tetragonal Mn$_{3}$MoRu$_{2}$ in P4/mmm, no. 123 by DFT (LDA) (remark: doubtful; another spin order may be lower) -> total magnetic moment per formula unit 7.15 μ_B
tetragonal Cd$_{3}$Mn in P4/mmm, no. 123 by DFT-PBE -> total magnetic moment per formula unit 0.00 μ_B
rhombohedral Cd$_{4}$S$_{3}$Te in R3m, no. 160 by DFT-r2SCAN -> net magnetic moment 0.00 μB/formula unit
monoclinic CuFeHgS$_{3}$ in C2, no. 5 by DFT-r2SCAN -> magnetic moment 0.00 μB/formula unit
rhombohedral LiNaO$_{6}$Ta$_{2}$ in R3, no. 146 by DFT-r2SCAN -> total magnetic moment 0.00 μB per formula unit
hexagonal Nb$_{3}$Se$_{6}$Ti in P6$_{3}$22, no. 182 by r²SCAN+rVV10 (remark: the magnetic order is undecided) -> magnetic moment per formula unit 1.0 μB
beta′-AgZn in Pm$\bar{3}$m, no. 221 by DFT-r2SCAN -> net moment per formula unit 0.00 μB
Ni9Zn2Sn in P4/mmm by DFT-r2SCAN -> total spin moment 3.36 μB per formula unit
HgMoO4 in C2/c by DFT-PBE -> net moment 0.00 μB/formula unit
monoclinic BaF$_{2}$MnO$_{4}$P in P2$_{1}$/c, no. 14 by r²SCAN+U -> total spin moment 0.00 μB per formula unit
NiAs-type manganese telluride by DFT-r2SCAN -> total spin moment 0.00 μB/formula unit
rhombohedral Li$_{2}$Na$_{2}$S$_{5}$Zn$_{3}$ in R3m, no. 160 by DFT-r2SCAN -> total magnetic moment per formula unit 0.00 μ_B
tetragonal Ce$_{3}$N$_{4}$Si in I4/mcm, no. 140 by DFT-r2SCAN (remark: the magnetic order is undecided) -> magnetic moment 2.20 μB per formula unit
hexagonal La$_{17}$ScSi$_{18}$Zn$_{18}$ in P$\bar{6}$m2, no. 187 by DFT-r2SCAN -> net magnetic moment 3.25 μB/formula unit
MgCdGe2P4 in I-4 by DFT-HSE06 -> magnetic moment 0.00 μB per formula unit
triclinic CsF$_{12}$Na$_{3}$Th$_{2}$ in P$\bar{1}$, no. 2 by DFT-r2SCAN -> magnetic moment per formula unit 0.00 μB